Computed values

r2SCAN predicts that the Rh$_{4}$MgCa$_{2}$Ge$_{3}$(101) surface (#115) (terminated by half a layer of Ca, with MgRh beneath) has a work function Φ of 3.05 eV.

PBEsol gives the AlPt$_{2}$Y(10$\bar{1}$0) surface (#194) (thickness t = 7.5 Å) a work function Φ of 3.83 eV.

r2SCAN predicts that the (100) surface of TiFeP (Pnma) (ending in Ti over Ti) has a work function Φ of 3.71 eV.

r2SCAN gives the V$_{2}$CAs MAX phase(10$\bar{1}$0) surface a work function Φ of 4.67 eV.